Calculated properties

Within r2SCAN, YZn2Al [Cmcm] is found to have a volume of the conventional unit cell (16 atoms) of 308.8 Å³.
Ta2MoFe6 [P63/mmc] was studied in r2SCAN, where its volume of the conventional unit cell (Z = 4) equals 479.5 Å³.
Within PET-OMAD-S (machine-learned potential), natrite (soda ash) is found to have a volume of the conventional unit cell (Z = 4) of 276.8 Å³ and a volume per atom of 11.54 Å³.
ZnRu2O5 [Imm2] was studied in r2SCAN, where its volume of the conventional unit cell (16 atoms) equals 170.9 Å³.
Within PBEsol, YTiN [P4/nmm] is found to have a volume of the conventional unit cell of 94.07 Å³ and a number of atoms in the cell of 6.
Within SevenNet-l3i5 (machine-learned potential), IrNi3Si4 [Pm] is found to have a volume of the conventional unit cell (Z = 1) of 103.0 Å³.
TaMoSe4 [P-6m2] was studied in optB88-vdW, where its volume of the conventional unit cell equals 134.0 Å³ and its number of atoms in the cell equals 6.
EuAu6Si3 [Cmmm] was studied in r2SCAN, where its volume of the conventional unit cell equals 780.0 Å³ and its number of atoms in the cell equals 40.